DFT results

tetragonal Be<sub>2</sub>Hg<sub>3</sub>SSe<sub>4</sub> (I-4m2); DFT (PBEsol); conventional cell volume: 458.2 Å³; number of atoms in the cell: 20; volume per atom: 22.91 Å³
hexagonal Ti<sub>5</sub>MoN<sub>6</sub> (P-62m); r2SCAN meta-GGA; conventional cell volume (12 atoms): 117.0 Å³
rhombohedral GeSbTe<sub>3</sub> (R3m); rev-vdW-DF2; conventional cell volume (hexagonal axes): 453.0 Å³; number of formula units Z: 3; volume per atom: 30.20 Å³
orthorhombic BaCrN<sub>2</sub> (Cmce); r2SCAN meta-GGA; conventional cell volume (32 atoms): 520.0 Å³; volume per atom: 16.25 Å³
orthorhombic Rb<sub>2</sub>Na<sub>2</sub>MgZn<sub>3</sub>P<sub>4</sub> (Fmm2); r2SCAN+D4; conventional cell volume: 1108 Å³; number of formula units Z: 4
orthorhombic Sc<sub>4</sub>As<sub>3</sub>Se (Cmmm); DFT (PBEsol); conventional cell volume: 316.2 Å³; number of formula units Z: 2
cubic LaNiIn<sub>3</sub> (Pm-3m); DFT (PBE); conventional cell volume: 347.7 Å³; number of formula units Z: 3; volume per atom: 23.18 Å³
YGaAl2N4 (C2/m); DFT (PBEsol); conventional cell volume (16 atoms): 162.5 Å³
orthorhombic Zn<sub>3</sub>S<sub>2</sub>Se (Imm2); Stillinger-Weber (force field); conventional cell volume (Z = 2): 252.2 Å³
triclinic SiGe<sub>3</sub>S<sub>4</sub>Se<sub>4</sub> (P1); SevenNet-l3i5+D3(BJ) (machine-learned potential); conventional cell volume: 295.5 Å³; number of formula units Z: 1
Mg2GaBiO6 (R3); vdW-DF2; conventional cell volume (hexagonal axes): 356.9 Å³; number of formula units Z: 3
orthorhombic Ca<sub>12</sub>BiP<sub>2</sub>Sb<sub>3</sub>O<sub>3</sub> (Fmm2); DFT (PBEsol); conventional cell volume: 2002 Å³; number of atoms in the cell: 84; volume per atom: 23.83 Å³
cubic aluminum antimonide (Pa-3); DFT-LDA; conventional cell volume (Z = 8): 413.9 Å³
monoclinic MgZnTe<sub>2</sub> (Cm); DFT (PBE); conventional cell volume: 254.6 Å³; number of formula units Z: 2
Ti3SiN2 (P63/mmc); DFT (PBEsol); conventional cell volume: 133.1 Å³; number of atoms in the cell: 12
cubic cesium tetrathioantimonate (I-43m); r2SCAN meta-GGA; conventional cell volume: 606.2 Å³; number of formula units Z: 2
tetragonal AgSbF<sub>4</sub> (P4/mmm); DFT (PBEsol); conventional cell volume: 86.58 Å³; number of formula units Z: 1
LiTi3C2O2 (R-3m); r2SCAN meta-GGA; conventional cell volume (hexagonal axes, Z = 3): 231.1 Å³; volume per atom: 9.630 Å³
TiIr (Pm-3m); AM05; conventional cell volume: 29.24 Å³; number of formula units Z: 1
trigonal KCo<sub>26</sub>Ni (P-3); r2SCAN meta-GGA; conventional cell volume (Z = 2): 711.8 Å³
cubic LiCu<sub>2</sub>Al (Fm-3m); r2SCAN+rVV10; conventional cell volume (Z = 4): 196.3 Å³
monoclinic InGa<sub>3</sub>N<sub>3</sub>As (Cm); DFT (PBEsol); conventional cell volume (16 atoms): 238.6 Å³; volume per atom: 14.91 Å³
VMoB4 (Pmmm); MACE-MPA-0 (machine-learned potential); conventional cell volume: 49.75 Å³; number of atoms in the cell: 6
monoclinic HfSSe (P2/m); PBE+D3(BJ); conventional cell volume (6 atoms): 137.6 Å³